[r²SCAN] BaIn2Sn9 in R-3m: states at Fermi level with spin-orbit coupling = 0.52 per eV per atom
[r²SCAN] Al2Ir2Sr in P4/nmm: states at Fermi level with spin-orbit coupling = 0.31 per eV per atom
[r²SCAN] Ta6CoAl2 in P-62m: states at Fermi level with spin-orbit coupling = 0.49 per eV per atom, cohesive energy with spin-orbit coupling = 6.54 eV/atom
[r²SCAN] Ta2CN in P4/mmm: states at Fermi level with spin-orbit coupling = 0.36 per eV per atom, cohesive energy with spin-orbit coupling = 7.69 eV/atom
[r²SCAN] Sc4As3Te in Cmmm: states at Fermi level with spin-orbit coupling = 0.27 per eV per atom
[r²SCAN] Zr2Pt2Zn3 in C2/m: states at Fermi level with spin-orbit coupling = 0.46 per eV per atom, cohesive energy with spin-orbit coupling = 4.47 eV/atom
[r²SCAN] Ga5IrCa in P4/mmm: states at Fermi level with spin-orbit coupling = 0.29 per eV per atom
[r²SCAN] Sr2MgAu4Ga3 in P-4m2: states at Fermi level with spin-orbit coupling = 0.49 per eV per atom
[r²SCAN] Al4Pt4Sr3 in I-43m: states at Fermi level with spin-orbit coupling = 0.44 per eV per atom
[r²SCAN] CuIr4Ti5 in P4/mmm: states at Fermi level with spin-orbit coupling = 0.97 per eV per atom, cohesive energy with spin-orbit coupling = 5.99 eV/atom
[r²SCAN+rVV10] Ga2Ca3Sb4 in Pnnm: states at Fermi level with spin-orbit coupling = 0.02 per eV per atom
[r²SCAN] BePtSi in Pnma: states at Fermi level with spin-orbit coupling = 0.16 per eV per atom, cohesive energy with spin-orbit coupling = 5.08 eV/atom